r²SCAN+rVV10 run on Al(111) (Fm-3m)/Na2Se(111) (Fm-3m) stack finished: shortest distance across = 2.94 Å, interface dipole = 1.55 eV
r²SCAN+rVV10 run on Pd3Sn(100) (Pm-3m)/C(100) (Fd-3m) stack finished: shortest distance across = 2.03 Å
r²SCAN+rVV10 run on ZrPtGe(001) (Pnma)/Ba3P14(011) (P21/c) stack finished: shortest distance across = 2.30 Å, interface dipole = 0.75 eV
r²SCAN+rVV10 run on I-4 Ni3P(100) on Pm-3m SrTiO3(100) finished: shortest distance across = 1.88 Å, interface dipole = 0.476 eV
r²SCAN+rVV10 run on Al(110) (Fm-3m)/LaScO3(100) (Pnma) stack finished: shortest distance across = 1.78 Å, interface dipole = 1.14 eV
r²SCAN+rVV10 run on Ta2C(10-10) (P-3m1)/Ca2V2O7(001) (P-1) stack finished: shortest distance across = 1.96 Å, interface dipole = -1.48 eV
r²SCAN+rVV10 run on MnPt(001) (P4/mmm)/ZnGa2Se4(001) (I-4) stack, coincidence cell 2 finished: shortest distance across = 2.42 Å
r²SCAN+rVV10 run on BaSrTi2O6(110) (I4mm) [perovskite (100)]/C(100) (Fd-3m) stack finished: shortest distance across = 1.41 Å
r²SCAN+rVV10 run on Pm-3n Mo3Ga(100) on I-42d SiO2(001) finished: shortest distance across = 2.14 Å, interface dipole = -2.39 eV
r²SCAN+rVV10 run on P63/mmc Sm(0001) on Immm RbO(011) finished: shortest distance across = 4.13 Å, interface dipole = 1.66 eV
r²SCAN+rVV10 run on Ti5Si4(001) (P41212)/BaSe(100) (Fm-3m) stack finished: shortest distance across = 2.52 Å, interface dipole = 1.00 eV
r²SCAN+rVV10 run on Tl(0001) (P63/mmc)/LaCuOSe(100) (P4/nmm) stack finished: shortest distance across = 2.73 Å, interface dipole = 0.567 eV
r²SCAN+rVV10 run on Au(100) (Fm-3m)/Li3TaO4(010) (C2/c) stack finished: shortest distance across = 2.59 Å, interface dipole = 1.28 eV
r²SCAN+rVV10 run on Tm(10-11) (P63/mmc)/Sr2Sn(001) (Pnma) stack finished: shortest distance across = 3.13 Å, interface dipole = 0.977 eV
r²SCAN+rVV10 run on Ta5Ge3(110) (I4/mcm)/AlAsO4(10-12) (P3121) stack, coincidence cell 2 finished: shortest distance across = 1.91 Å
r²SCAN+rVV10 run on TbMg(110) (Pm-3m)/BaCu2Se2(001) (Pnma) stack finished: shortest distance across = 2.49 Å
r²SCAN+rVV10 run on SiC2N4(100) (Pn-3m)/TeO2(101) (P41212) stack finished: shortest distance across = 1.63 Å
r²SCAN+rVV10 run on Pd2Si(10-10) (P-62m)/SrS(100) (Fm-3m) stack finished: shortest distance across = 2.32 Å, interface dipole = 1.91 eV
r²SCAN+rVV10 run on PtAl(100) (P213)/MgO(100) (Fm-3m) stack finished: shortest distance across = 1.89 Å, interface dipole = 1.80 eV
r²SCAN+rVV10 run on TbAs(100) (Fm-3m)/MgAl2O4(100) (Fd-3m) stack finished: shortest distance across = 2.16 Å
r²SCAN+rVV10 run on NbAs(101) (I41md)/CdSe(110) (F-43m) stack finished: shortest distance across = 2.62 Å, interface dipole = -0.18 eV
r²SCAN+rVV10 run on CoSi2(111) (Fm-3m)/ZrO2(101) (P42/nmc) stack finished: shortest distance across = 1.72 Å, interface dipole = 1.17 eV
r²SCAN+rVV10 run on GaPO4(0001) (P3121)/CaSnO3(0001) (R-3) stack finished: shortest distance across = 1.84 Å
r²SCAN+rVV10 run on Mo5Si3(110) (I4/mcm)/CdSnAs2(110) (I-42d) stack finished: shortest distance across = 2.50 Å, interface dipole = 0.08 eV